Simulation summary

amorphous zirconium lanthanum oxynitride (Zr$_{0.53}$La$_{0.47}$O$_{1.074}$N$_{0.46}$) was studied in r2SCAN+rVV10 (remark: a learned potential made the glass), where its material density equals 5.807 g cm⁻³, its modulus of elasticity equals 97.863 GPa, its average cation coordination equals 6.017, its bond length (mean) equals 2.315 angstrom and its energy of formation equals -3.040 eV atom⁻¹.